When Bi2I4O13 (P2_12_12_1) is calculated with r2SCAN0, the unit-cell volume is 1191 Å³, the number of atoms in the cell is 76 and the volume per atom is 15.67 Å³.
We ran r2SCAN on AlSb (P42/mnm) and found that its volume of the conventional unit cell is 247.8 Å³ and its number of atoms in the cell is 8.
When AgCoF3 (P-1) is calculated with r2SCAN+U, the volume of the conventional unit cell (10 atoms) is 138.9 Å³.
When Na2ScSbSe2S2 (P2/m) is calculated with PET-OMat-S+D3(BJ) (machine-learned potential), the unit cell volume (Z = 1) is 177.8 Å³.
We ran PBE on smithsonite (ZnCO3) (R-3c) and found that its volume of the conventional unit cell (hexagonal axes, Z = 6) is 294.4 Å³ and its volume per atom is 9.813 Å³.
We ran PBEsol on CaMgGe3 (Pmn2_1) and found that its unit-cell volume (Z = 2) is 242.6 Å³.
When In7GeCAs7S32 (P1) is calculated with r2SCAN, the unit-cell volume is 1229 Å³, the number of atoms in the cell is 48 and the volume per atom is 25.61 Å³.
When Cs2TaI6 (P-3m1) is calculated with PBEsol, the volume of the unit cell (Z = 1) is 365.6 Å³ and the volume per atom is 40.62 Å³.
We ran r2SCAN on RbCu2CrS4 (Ama2) and found that its unit cell volume (32 atoms) is 729.0 Å³.
We ran r2SCAN+rVV10 on RbNaS2 (P-62m) and found that its conventional cell volume is 343.6 Å³ and its number of formula units Z is 3.
When MgHf3N (Pm-3m) is calculated with PBEsol, the unit cell volume is 86.28 Å³ and the number of atoms in the cell is 5.
When VN2O7 (P-1) is calculated with r2SCAN+U+rVV10, the cell volume (Z = 2) is 270.8 Å³.
We ran r2SCAN on Lu3RhO (R-3c) and found that its unit cell volume (hexagonal axes, 30 atoms) is 563.8 Å³.
We ran PBE+D4 on Al2SeS (P-6m2) and found that its unit cell volume is 182.3 Å³ and its number of formula units Z is 2.
When Ta5Re3 (P4/mmm) is calculated with r2SCAN, the unit-cell volume (Z = 1) is 132.9 Å³.
We ran r2SCAN+D4 on Se (Pm-3m) and found that its volume of the unit cell (1 atom) is 21.93 Å³.
We ran MACE-MPA-0 (machine-learned potential) on YBiO4 (I4_1/amd) and found that its unit cell volume (24 atoms) is 389.4 Å³ and its volume per atom is 16.22 Å³.
We ran r2SCAN on V3NiB5 (Cmcm) and found that its conventional cell volume (36 atoms) is 299.9 Å³ and its volume per atom is 8.330 Å³.
We ran rVV10 on TeBiCl (Cmc2_1) and found that its unit-cell volume is 403.3 Å³ and its number of atoms in the cell is 12.
We ran r2SCAN on PaNi (Fd-3m) and found that its unit cell volume (Z = 8) is 270.4 Å³ and its volume per atom is 16.90 Å³.
When BaMnCrO6 (P2_1/m) is calculated with r2SCAN+U, the unit cell volume is 1094 Å³ and the number of atoms in the cell is 72.
When Rh2Mg3 (P-3m1) is calculated with MACE-MPA-0 (machine-learned potential), the volume of the unit cell (5 atoms) is 91.79 Å³.
When HfCo5Al4 (P4/mmm) is calculated with r2SCAN, the volume of the conventional unit cell is 123.5 Å³, the number of atoms in the cell is 10 and the volume per atom is 12.35 Å³.
When Ru2CuNi (P3m1) is calculated with PBE, the conventional cell volume (Z = 1) is 51.90 Å³.
When KLiNb2O6 (R3) is calculated with HISS, the unit-cell volume (hexagonal axes, 30 atoms) is 373.0 Å³.
We ran r2SCAN+U on WO3 (Ima2) and found that its unit-cell volume is 216.6 Å³ and its number of formula units Z is 4.
When Ca2P2O7 (C2/m) is calculated with HSE06, the unit cell volume (22 atoms) is 289.0 Å³.
When C6H12N2PdS4 (P-1) is calculated with rVV10, the cell volume (Z = 1) is 276.7 Å³ and the volume per atom is 11.07 Å³.
We ran r2SCAN on NaCuZrSe3 (Pnma) and found that its unit cell volume is 540.7 Å³, its number of formula units Z is 4 and its volume per atom is 22.53 Å³.
We ran RPBE on KAgO (F-43m) and found that its conventional cell volume (12 atoms) is 248.9 Å³.
We ran BLYP+D3(BJ) on Ga4BSb5 (I-4m2) and found that its unit cell volume is 537.5 Å³ and its number of atoms in the cell is 20.
We ran r2SCAN on V2Mo3 (R-3m) and found that its unit cell volume (hexagonal axes, Z = 3) is 219.1 Å³ and its volume per atom is 14.61 Å³.